According to r2SCAN+rVV10, CuBi [Pmma] has a rigidity modulus of 14.7 GPa, a Young's modulus of 40.0 GPa, a negative ratio of transverse to axial strain of 0.36, a volumetric mass density of 10.4 g cm⁻³, a bulk modulus −V(∂P/∂V) of 41.6 GPa and an A_U of 11. At the DFT-r2SCAN level, ScHf₂Fe₄Ge₄ [Immm, No. 71] shows a NN Fe–Ge separation of 2.40 Å, a NN Hf–Ge separation of 2.79 Å and a NN Sc–Ge separation of 2.83 Å. At the DFT-r2SCAN level, Y₇Ta₃O₁₈ [P1̄, No. 2] shows an elastic tensor component C24 of -7.5 GPa, an elastic tensor component C25 of -6.2 GPa, an elastic tensor component C26 of 15.4 GPa, an elastic tensor component C34 of -8.6 GPa, an elastic tensor component C35 of -4.1 GPa and an elastic tensor component C36 of -18.2 GPa. According to DFT-PBEsol, PtNi₄Al₅ [P4/m, No. 83] ((001) plane strained biaxially by -3%) has an atomic volume of 12.2 Å^3/atom. According to r2SCAN with HSE06 band edges, TiAl3 on β-Ga2O3(100) (remark: this method failed its lab check) has an electron barrier height of 0.09 eV and a hole barrier height of 4.09 eV. According to DFT-r2SCAN, TaFe₄ [I4/m, No. 87] has an interband imaginary permittivity ε″ at 0.5 eV of 44, an interband imaginary permittivity ε″ at 0.75 eV of 37, an interband imaginary permittivity ε″ at 1 eV of 33, an interband imaginary permittivity ε″ at 1.25 eV of 26, an interband imaginary permittivity ε″ at 1.5 eV of 24 and an interband imaginary permittivity ε″ at 2 eV of 23. According to DFT-r2SCAN, Ba₂Au₆ZnGa [R3̄m, No. 166] has a 5d-projected local density of states at the Fermi level per eV per barium atom of 0.56, a 5d-projected local density of states at the Fermi level per eV per gold atom of 0.064, a 3d-projected local density of states at the Fermi level per eV per zinc atom of 0.012, a 4s-projected local density of states at the Fermi level per eV per gallium atom of 0.13 and a 4p-projected local density of states at the Fermi level per eV per gallium atom of 0.34. At the r2SCAN+SOC level, WRhPt(010) [Imm2, No. 44] (9.7 Å thick film) shows an electron work function of 4.89 eV. According to r2SCAN with HSE06 band edges, an Al-site vacancy in CuZn₂AlSe₄ [I4̄2m, No. 121] (remark: further charges may be stable) has a number of singly occupied orbitals in the 0 charge state of 1, a number of singly occupied orbitals in the -1 charge state of 2, a number of singly occupied orbitals in the -2 charge state of 1 and a number of singly occupied orbitals in the -3 charge state of 0.00. According to optB88-vdW, Zr at the Hg position in cinnabar-type HgSe (site fraction 1/12) has a calculated energy of the lowest unoccupied state relative to the highest occupied state of 0.000 eV. At the DFT-HSE06 level, CaMg₃₀ZnO₃₂ [P4/mmm, No. 123] shows a calculated band gap of 6.19 eV. According to DFT-r2SCAN, LiY₄Zn₃(114) [I4/mmm, No. 139] has an electron work function of 3.51 eV. At the DFT-r2SCAN level, Ca5AgAu2 [I4/mcm] shows a worst-axis resistivity scaling figure of merit ρ_0 × λ of 26.3 ×10⁻¹⁶ Ω m². According to r2SCAN+rVV10, hexagonal BaI₂ has a bulk modulus B of 26 GPa. At the DFT-PBEsol level, BeZrIrAl [P4̄3m, No. 215] shows an atomic volume of 14.8 Å^3/atom. At the DFT-r2SCAN level, KPdBrF2 [Cmcm] shows a 4d-projected local density of states at the Fermi level per eV per palladium atom of 0.63, a 4p-projected local density of states at the Fermi level per eV per bromine atom of 0.35 and a 2p-projected local density of states at the Fermi level per eV per fluorine atom of 0.053. At the r2SCAN+U level, Fe₂MoO₄ [C2/m, No. 12] shows a valence band effective density of states N_v at room temperature of 4.6e+20 per cm³, an energy separation to the next valence band of the same spin of 0.03 eV and a magnitude of the VBM offset between spin channels of 0.22 eV. At the r2SCAN+rVV10 level, C5H4CoNO3P [P21/c] shows a Curie-Weiss temperature θ_CW of -4.8 K. According to DFT-HSE06, K₂Cd₃GeP₄ [Cm, No. 8] has a ΔE_f of -0.28 eV per atom. According to DFT-HSE06, CaCd₂O₃ [Cmcm, No. 63] (temperature: 300) has a highest principal lattice thermal conductivity at room temperature from the Peierls–Boltzmann equation with the HSE06 hybrid functional of 17.52 W m-1 K-1, an isotropic average of κ_l at room temperature in the absence of isotopic disorder (HSE06 Boltzmann transport calculation) of 11.48 W m-1 K-1, a HSE06-BTE ratio of four-phonon to total scattering for heat-conducting modes at room temperature of 10.5 %, a κ-weighted median phonon MFP (HSE06, BTE, 300 K) of 124.3 nm, a lattice contribution to the a-axis thermal conductivity at room temperature (HSE06 + BTE) of 8.45 W m-1 K-1 and a phononic thermal conductivity κ_ph parallel to the crystallographic b axis at room temperature from the BTE at the HSE06 level of 8.03 W m-1 K-1. According to the study of doping limits (r2SCAN, against HSE06's band edges), Al₂GeSe [I4̄2d, No. 122] has an n-type Fermi-level pinning position below the conduction band edge of 0.29 eV and a p-type doping limit relative to the valence band maximum of 0.37 eV. According to r2SCAN+rVV10, SbSe glass (atomic ratio Sb:Se = 20:80) (remark: a learned potential made the glass) has a gravimetric density of 4.779 g cm⁻³, an average coordination number of 2.30, a mean bond length ⟨d⟩ of 2.531 Å and a per-atom formation energy of -0.0289 eV per atom. At the DFT-r2SCAN level, FePd₅Pt₆ [Cmmm, No. 65] (remark: metallic, and in good metals electrons carry most of the heat) shows a ratio of bulk modulus to shear modulus of 3.02, a longitudinal acoustic velocity of 4.45 km/s, a transverse wave speed c_T of 2.13 km/s, a mean acoustic wave velocity of 2.40 km/s, a Debye temp. of 290 K and a glass limit of κ_lat of 0.80 W m-1 K-1. At the DFT-r2SCAN level, Hf₃N₄(001) [Cmcm, No. 63] shows an E_vac − E_VBM of 5.57 eV. According to DFT-HSE06, Th₃Si₂ [P4/mbm, No. 127] has a ΔE_f of -0.80 eV per atom. In experiments on it, the formation enthalpy is -279.6 kJ/mol (298 K). According to AM05, CoNiIr₄Si₄ [P3̄m1, No. 164] (1/1 superlattice) has a ΔE_f of -0.64 eV per atom. At the DFT-r2SCAN level, Fe₃Rh₃Pd₂ [Immm, No. 71] shows a NN Fe–Pd separation of 2.49 Å and a NN Fe–Rh separation of 2.56 Å. According to DFT-r2SCAN, Y₂SbSe [R3̄m, No. 166] (lattice parameters set to Sc₂SbSe values) has a softest optical mode frequency at q = 0 (negative if unstable) of 165.2 1/cm. According to HSE06 + SOC, p-type carriers in HfTiO₄ [I4₁md, No. 109] has a Seebeck coefficient at 600 K and a carrier concentration of 1e+18 cm⁻³ of 670 μV K⁻¹, a Seebeck coefficient at 600 K and a carrier concentration of 1e+19 cm⁻³ of 472 μV K⁻¹, a Seebeck coefficient at 600 K and a carrier concentration of 1e+20 cm⁻³ of 276 μV K⁻¹ and a Seebeck coefficient at 600 K and a carrier concentration of 1e+21 cm⁻³ of 109 μV K⁻¹. According to r2SCAN+rVV10 with HSE06 band edges, Sr at the Ag position in AgInTeSe [Cc, No. 9] has a donor level (+1/0) above E_v of 0.91 eV and a donor level (+1/0) below E_c of 0.01 eV. At the r2SCAN shifted to the HSE06 gap level, La₃NbO₇ [C222₁, No. 20] shows an a-axis refractive index at 589 nm of 2.13, a n_b(589 nm) of 2.14 and a c-axis refractive index at 589 nm of 2.10. According to DFT-r2SCAN, Y₅Ge₂Bi [I4/mcm, No. 140] has a number of electrons in occupied 6s states per Bi atom of 1.6, an occupied Bi 6s band centre relative to E_F of -11.48 eV, a number of electrons in occupied 6p states per Bi atom of 3.8 and an occupied Bi 6p band centre relative to E_F of -3.10 eV.